Simulation summary

Formula	Symmetry	Functional	Result
triclinic C9H16B10N2	#2	r2SCAN+rVV10 shifted to the HSE06 gap	refractive index at 589 nm (at 22° from b) 1.69; refractive index at 589 nm (at 23° from a) 1.91; refractive index at 589 nm (at 7° from c) 1.97
orthorhombic CoPSe	#61	r2SCAN with spin–orbit coupling	valence spin splitting 0.00 meV; valence spin splitting coefficient α 0.00 eV Å; conduction spin splitting 0.00 meV; conduction spin splitting coefficient α 0.00 eV Å